Simulation summary

We ran r2SCAN on Ca3MgO (Pm-3m) and found that its formation energy per atom is -1.24 eV/atom.